Simulation summary

Formula & Space group & Functional & Magnetic moment [μB/atom] \\
\hline
AlSiSe3 & P-31m & r2SCAN+D4 & 0.00 \\